First-principles data

At the EAM (force field) level, PtCo$_{8}$ [I4/mmm] shows a B$_{0}$ of 180 GPa.

According to r2SCAN, Zr$_{2}$Ni$_{3}$AuAl$_{2}$ [P3m1] has a B$_{0}$ of 159 GPa.

According to r2SCAN, 6H-perovskite Ba$_{3}$MgRu$_{2}$O$_{9}$ has a B$_{0}$ of 118 GPa.

According to r2SCAN, Na$_{2}$PtH$_{6}$ [Fm$\bar{3}$m] has a B$_{0}$ of 26 GPa.

At the r2SCAN+rVV10 level, TlPSeS$_{2}$ [Immm] shows a B$_{0}$ of 22 GPa.

At the PET-OMat-S (machine-learned potential) level, HfTiVN$_{3}$ [Imm2] shows a B$_{0}$ of 251 GPa.

According to r2SCAN, Fe [Fm-3m] (remark: doubtful) has a B$_{0}$ of 315 GPa. Experimentally, Fe (Im-3m) has a bulk modulus of 160 GPa (approximate value).

At the GFN1-xTB (tight binding) level, Ga$_{3}$AlPBiAs$_{2}$ [Pm] shows a B$_{0}$ of 52 GPa.